Computed values

At the DFT (r2SCAN) level, SrZnCmRuO6 in Pc shows an E_form of -2.32 eV per atom.
At the DFT-PBEsol level, PbBiO2I in I4mm, tetragonal shows an E_form of -1.22 eV per atom.